CTeTi2 (space group P63/mmc) by r²SCAN → average atomic basin volume of titanium from Bader analysis 9.6 Å³, average atomic basin volume of carbon from Bader analysis 14.8 Å³, average atomic basin volume of tellurium from Bader analysis 26.4 Å³